Computed values

Ta2WRe in Fm-3m
functional: r2SCAN meta-GGA
total magnetic moment: 0.00 μB per formula unit

Ag4Sn3Se5 in C2
functional: DFT (PBE)
total magnetic moment: 0.00 μB per formula unit